First-principles data

r2SCAN+U+rVV10 gives Fr2MoOCl5 [I4mm] a first-neighbor distance r(Mo–O) of 1.68 angstrom, a first-neighbor distance r(Mo–Cl) of 2.41 angstrom and a first-neighbor distance r(Fr–Cl) of 3.61 angstrom. r2SCAN+rVV10 gives Y2Ag3GeTe6 [C2/m] a first-neighbor distance r(Ag–Te) of 2.86 angstrom, a first-neighbor distance r(Ge–Te) of 2.95 angstrom and a first-neighbor distance r(Y–Te) of 3.05 angstrom. r2SCAN+U predicts that HgMn3O7 [R-3] has a first-neighbor distance r(Mn–O) of 1.84 angstrom and a first-neighbor distance r(Hg–O) of 2.13 angstrom. r²SCAN gives La2Tc2O9 [P-1] a first-neighbor distance r(Tc–O) of 1.75 angstrom and a first-neighbor distance r(La–O) of 2.45 angstrom. r2SCAN+rVV10 predicts that Ba2SbAs2 [P4/mbm] has an As–As nearest-neighbor distance of 2.50 angstrom, a first-neighbor distance r(Sb–As) of 3.24 angstrom and a first-neighbor distance r(Ba–As) of 3.34 angstrom. r²SCAN gives ZrNi2Rh [P4/mmm] a Ni–Ni nearest-neighbor distance of 2.67 angstrom and a first-neighbor distance r(Zr–Rh) of 2.67 angstrom. r2SCAN+U predicts that Ra2Cr2Ti4O13 [C2/m] has a first-neighbor distance r(Ti–O) of 1.77 angstrom, a first-neighbor distance r(Cr–O) of 1.95 angstrom and a first-neighbor distance r(Ra–O) of 2.74 angstrom. r²SCAN gives KCu6P2 [P4/mmm] a first-neighbor distance r(Cu–P) of 2.26 angstrom, a Cu–Cu nearest-neighbor distance of 2.51 angstrom and a first-neighbor distance r(K–P) of 3.50 angstrom. r²SCAN predicts that TiCrNi6 [P-6m2] has a Ni–Ni nearest-neighbor distance of 2.44 angstrom, a first-neighbor distance r(Cr–Ni) of 2.51 angstrom and a first-neighbor distance r(Ti–Ni) of 2.51 angstrom. r2SCAN+rVV10 gives LiIn2PaTe4 [P2/m] a first-neighbor distance r(Pa–Te) of 2.93 angstrom, a first-neighbor distance r(Li–Te) of 3.01 angstrom and a first-neighbor distance r(In–Te) of 3.28 angstrom. r2SCAN+rVV10 predicts that Cs2Mg2S3 [C2/m] has a first-neighbor distance r(Mg–S) of 2.36 angstrom and a first-neighbor distance r(Cs–S) of 3.37 angstrom. r2SCAN+rVV10 gives AgH2Cl4 [P-1] a first-neighbor distance r(H–Cl) of 1.30 angstrom and a first-neighbor distance r(Ag–Cl) of 2.46 angstrom. r²SCAN predicts that CaNi4C [P6/mmm] has a first-neighbor distance r(Ni–C) of 1.94 angstrom, a Ni–Ni nearest-neighbor distance of 2.49 angstrom and a first-neighbor distance r(Ca–Ni) of 2.82 angstrom. r2SCAN+rVV10 predicts that C7H6F2 [P21/c] has a first-neighbor distance r(C–H) of 1.08 angstrom, a first-neighbor distance r(C–F) of 1.38 angstrom and a C–C nearest-neighbor distance of 1.39 angstrom. r²SCAN predicts that Y3Fe7Si2 [R-3m] has a first-neighbor distance r(Fe–Si) of 2.40 angstrom, a Fe–Fe nearest-neighbor distance of 2.56 angstrom, a first-neighbor distance r(Y–Fe) of 3.00 angstrom and a first-neighbor distance r(Y–Si) of 3.00 angstrom. r²SCAN gives Sr2NdBiO6 [P21/c] a first-neighbor distance r(Bi–O) of 2.11 angstrom, a first-neighbor distance r(Nd–O) of 2.33 angstrom and a first-neighbor distance r(Sr–O) of 2.51 angstrom.